{"compound": "matlockite-type BaFCl", "method": "PBEsol", "conventional cell volume [Å³]": 136.5, "number of formula units Z": 2}
{"compound": "cesium triiodogermanate (CsGeI3)", "space_group": "#160", "method": "PBEsol", "conventional cell volume (hexagonal axes) [Å³]": 600.1, "number of atoms in the cell": 15}
{"compound": "Ti3Ir2In3", "space_group": "P-62m", "method": "PBEsol", "conventional cell volume [Å³]": 138.4, "number of formula units Z": 1}
{"compound": "Zn2HgAsI3", "space_group": "#25", "method": "r2SCAN+rVV10", "conventional cell volume (Z = 1) [Å³]": 230.9}
{"compound": "AuCsC2", "space_group": "#123", "method": "HSE06", "conventional cell volume (Z = 1) [Å³]": 122.1}
{"compound": "disodium hexabromoplatinate (Na2PtBr6)", "space_group": "#14", "method": "r2SCAN+rVV10", "conventional cell volume [Å³]": 478.3, "number of atoms in the cell": 18}
{"compound": "SnMoTi", "space_group": "#139", "method": "r2SCAN", "conventional cell volume (Z = 4) [Å³]": 228.4, "volume per atom [Å³]": 19.03}
{"compound": "Ag4NiRh", "space_group": "#47", "method": "HSE06", "remark": "doubtful", "conventional cell volume (6 atoms) [Å³]": 97.16}
{"compound": "alpha-Ti", "space_group": "P63/mmc", "method": "PBE", "conventional cell volume (2 atoms) [Å³]": 34.76, "volume per atom [Å³]": 17.38}
{"compound": "RuIrLa4Ca4", "space_group": "#139", "method": "r2SCAN", "conventional cell volume (20 atoms) [Å³]": 731.8}
{"compound": "lanthanum orthotantalate (LaTaO4)", "space_group": "#12", "method": "PBEsol", "conventional cell volume (Z = 4) [Å³]": 396.1, "volume per atom [Å³]": 16.50}
{"compound": "SnPbCa4", "space_group": "#123", "method": "r2SCAN", "conventional cell volume [Å³]": 216.5, "number of formula units Z": 1}
{"compound": "NH3OF4", "space_group": "#1", "method": "r2SCAN+rVV10", "conventional cell volume [Å³]": 92.52, "number of formula units Z": 1}
{"compound": "Rb8SiGeO8", "space_group": "#1", "method": "r2SCAN", "conventional cell volume [Å³]": 371.5, "number of formula units Z": 1}
{"compound": "BeIr2B2", "space_group": "#194", "method": "r2SCAN", "conventional cell volume (Z = 2) [Å³]": 104.0}
{"compound": "SiBI7", "space_group": "#146", "method": "r2SCAN", "conventional cell volume (hexagonal axes, 27 atoms) [Å³]": 1237, "volume per atom [Å³]": 45.81}